With MACE-MPA-0 (machine-learned potential), we obtain for GeHf2O6 [C2] a unit cell volume of 369.4 Å³, a number of formula units Z of 2 and a volume per atom of 20.52 Å³.
Calculations on Zr₂WRh [P4/mmm, tetragonal] with r²SCAN yield a cell volume (4 atoms) of 72.63 Å³.
With PBE0, we obtain for VMoO₅ [P4/n, tetragonal] a unit cell volume of 204.7 Å³, a number of formula units Z of 2 and a volume per atom of 14.62 Å³.
Calculations on Mg₅Pd₆Al [Immm, orthorhombic] with r²SCAN yield a unit cell volume (24 atoms) of 370.1 Å³ and a volume per atom of 15.42 Å³.
Calculations on Er₂Hf₂O₇ pyrochlore with r²SCAN yield a cell volume of 1122 Å³ and a number of formula units Z of 8.
Calculations on Cs2TaF7 [P1] with r²SCAN yield a unit-cell volume (10 atoms) of 194.1 Å³.
With r²SCAN, we obtain for In₂GaSb₃ [Imm2, orthorhombic] a volume of the unit cell of 396.0 Å³ and a number of atoms in the cell of 12.
With r²SCAN, we obtain for ZrPd₂Zn [Pmmn, orthorhombic] a conventional cell volume of 128.6 Å³ and a number of formula units Z of 2.
Calculations on ordered Sn₀.₂₅Si₀.₇₅ [P2/m, monoclinic] with SevenNet-l3i5 (machine-learned potential) yield a cell volume (8 atoms) of 189.7 Å³ and a volume per atom of 23.71 Å³.
With PET-OMat-S (machine-learned potential), we obtain for Ni₂Cu₅ [C2/m, monoclinic] a unit cell volume of 160.0 Å³ and a number of formula units Z of 2.
With r²SCAN+rVV10, we obtain for ordered K₀.₅Li₁.₅O [P-3m1, trigonal] a unit cell volume (6 atoms) of 61.56 Å³.
Calculations on Cu₂Co₃In₃ [P-62m, hexagonal] with r²SCAN yield a unit-cell volume (Z = 1) of 127.2 Å³.
With r²SCAN, we obtain for Sm₂RhSi [Amm2, orthorhombic] a conventional cell volume (8 atoms) of 184.1 Å³.
Calculations on ScInTe₂ [R3m, rhombohedral] with PET-OMat-S (machine-learned potential) yield a unit cell volume (hexagonal axes) of 376.5 Å³ and a number of atoms in the cell of 12.
Calculations on BeHgGe2As4 [P1] with r²SCAN yield a volume of the conventional unit cell of 359.7 Å³, a number of formula units Z of 2 and a volume per atom of 22.48 Å³.
With r²SCAN, we obtain for InTaF3 [Cmcm] a cell volume V (Z = 4) of 363.4 Å³.